Formula, Symmetry, System, Functional, Remark, Result
lead feldspar (PbAl2Si2O8), C2/c, -, DFT (r2SCAN), -, highest polar longitudinal frequency 1151 cm-1
Y4Bi2SbAs, P2/m, -, r²SCAN+rVV10, -, wavelength (dip in reflectance) 500 nm; reflectance (dip in reflectance) 36 %
MoIrAl, Imma, -, MACE-MPA-0 (machine-learned potential), without LO-TO splitting, top optical phonon 309 cm⁻¹
C16H20AuN4NaO4S6, P-1, -, r²SCAN+rVV10, -, mean Bader basin volume (Na) 8.2 Å³; mean Bader basin volume (Au) 23.3 Å³; mean Bader basin volume (C) 9.7 Å³; mean Bader basin volume (O) 15.8 Å³; mean Bader basin volume (N) 16.0 Å³; mean Bader basin volume (H) 5.8 Å³
Mn5Rh, Amm2, -, DFT (r2SCAN), -, resistivity times mean free path along worst axis 38.9 ×10⁻¹⁶ Ω m²
Sc8Ru2Sn, Imm2, -, DFT (r2SCAN), -, nearest neighbours (Sc–Ru) 2.58 Å; nearest neighbours (Sc–Sn) 2.88 Å
LaRhPb3, I4mm, -, hybrid DFT (HSE06), -, lowest optical phonon at the zone centre (negative if imaginary) 53.01 cm⁻¹
Cs2AgNbS4, Fddd, -, r²SCAN+rVV10, -, hole mass (along a) 0.98 m_e; hole mass (along c) 1.8 m_e; hole mass (along b) 5.9 m_e
SrCuIn, C2/m, -, HISS, -, volume 26.3 Å³ per atom
NbNi2Zn2, Cmmm, -, DFT (r2SCAN), -, energy of formation -0.14 eV per atom
TaMnGe, Pnma, -, DFT (r2SCAN), -, quadrupole coupling size (Mn) 15.0 MHz; highest NQR line (Mn) 4.13 MHz; field gradient Vzz (Ge) -1.34 ×10²¹ V/m²; field gradient's asymmetry (Ge) 0.90; quadrupole coupling size (Ge) 6.35 MHz; highest NQR line (Ge) 0.984 MHz
SrBi(CO3)2, C2/c, -, DFT (r2SCAN), -, energy of formation -1.83 eV per atom
amorphous Ge27Te36Se27S10, -, -, r²SCAN+rVV10, a learned potential made the glass; this method failed its lab check; its conductivities tend to be low, Allen-Feldman thermal conductivity (600 K) 0.136 W/(m K)
CaAl2PtPb, Fmm2, -, rev-vdW-DF2, -, volume 22.4 Å³ per atom
YScHf2As4, P2/m, -, DFT (r2SCAN), -, reflectance (450 nm) 39 %; reflectance (550 nm) 35 %; reflectance (633 nm) 33 %; reflectance (650 nm) 32 %
Ti4GaP, P4/mcc, -, DFT (r2SCAN), -, unscreened plasma energy of free electrons 2.91 eV; least unscreened plasma energy over polarisations 2.26 eV; lowest plasmon 18.11 eV; sunlight absorbed by an opaque piece 42 %; daylight through a 10 nm film 24 %; width of hyperbolic range 0.00 eV
Rb2KScF6, I4/m, "(001) surface, ending in F over 2 Rb, from the bulk band edges", DFT (r2SCAN), -, surface electron affinity -0.14 eV
Co2Si3, P-4c2, -, hybrid DFT (HSE06), -, calculated band gap 0.00 eV
KAgGa2O4, Pc, -, hybrid DFT (HSE06), -, net moment 0.00 μB per atom
Nb5SeSb3, I4/m, random solid solution, DFT (r2SCAN), -, volume 20.9 Å³ per atom
Cu3Zn3(AsO4)4, P2_1/c, -, r²SCAN+U, -, mean Bader basin volume (Cu) 10.1 Å³; mean Bader basin volume (Zn) 9.5 Å³; mean Bader basin volume (As) 7.7 Å³; mean Bader basin volume (O) 13.9 Å³
wurtzite AlN, P63mc, Mg on Al's site next to a vacancy of N, PBE0, -, binding energy (positive if they attract) (Mg_Al(-1) + v_N(+3) → Mg_Al–v_N(+2)) 2.12 eV; binding energy (positive if they attract) (Mg_Al(-1) + v_N(+2) → Mg_Al–v_N(+1)) 1.74 eV; binding energy (positive if they attract) (Mg_Al(-1) + v_N(+1) → Mg_Al–v_N(0)) 1.20 eV; binding energy (positive if they attract) (Mg_Al(-1) + v_N(0) → Mg_Al–v_N(-1)) 0.59 eV; binding energy (positive if they attract) (Mg_Al(-1) + v_N(-1) → Mg_Al–v_N(-2)) -0.05 eV
MgPd–AlN(000-1) interface, -, -, DFT (r2SCAN), -, interface energy 1.93 J/m²
Co3Te4, Fd-3m, -, hybrid DFT (HSE06), -, calculated least direct gap 1.14 eV